1. SrPoF6 (space group R-3, no. 148): PBEsol density 6.14 g/cm3
2. Ni2LuHo2 (space group C2/m, no. 12): r2SCAN density 9.62 g/cm3, E_compound − E_competing phases 2 meV per atom, DOS(E_F) 0.70 per eV per atom
3. CaHg2Zn2 (space group I4/mmm): r2SCAN density 8.72 g/cm3, E_compound − E_competing phases 89 meV per atom, cohesive energy 1.46 eV atom⁻¹, DOS(E_F) 0.41 per eV per atom
4. Heusler ScPd2Al (space group Fm-3m): r2SCAN density 7.41 g/cm3, E_compound − E_competing phases -34 meV per atom, cohesive energy 4.92 eV atom⁻¹, DOS(E_F) 0.46 per eV per atom
5. BiHgK (space group P63/mmc, no. 194): r²SCAN+rVV10 density 6.98 g/cm3, cohesive energy 1.76 eV atom⁻¹, DOS(E_F) 0.06 per eV per atom
6. lithium permanganate (space group Cmcm, no. 63): r2SCAN density 2.93 g/cm3, E_compound − E_competing phases 146 meV per atom, cohesive energy 4.20 eV atom⁻¹
7. HfLa3Sb2As3 (space group P63/mcm, no. 193): r2SCAN density 7.40 g/cm3, E_compound − E_competing phases 17 meV per atom, cohesive energy 4.94 eV atom⁻¹, DOS(E_F) 0.27 per eV per atom
8. ZrCaCsF7 (space group Cmcm, no. 63): r2SCAN density 3.89 g/cm3, E_compound − E_competing phases -8 meV per atom, cohesive energy 5.43 eV atom⁻¹
9. GaCuLa (space group Pnma, no. 62): PBEsol density 7.54 g/cm3, DOS(E_F) 0.63 per eV per atom
10. AlZr3 (space group Pm-3m, no. 221): PBEsol density 6.16 g/cm3, DOS(E_F) 0.67 per eV per atom; vs experiment: density = 5.971 g/cm³ (X-ray density)
11. Cu2B3S2 (space group I4/m, no. 87): PBE density 3.32 g/cm3, E_compound − E_competing phases 140 meV per atom, cohesive energy 4.62 eV atom⁻¹, DOS(E_F) 0.50 per eV per atom
12. Be3WN4 (space group P63mc): r2SCAN density 6.21 g/cm3, E_compound − E_competing phases -11 meV per atom, cohesive energy 5.79 eV atom⁻¹